Simulation summary

Crystal  Space group  Theory  Computed band gap [eV]
NbCoRu2  Amm2  HSE06 hybrid DFT  0.00
KNaLaBiO₅  P4/nmm  HSE06 hybrid DFT  2.75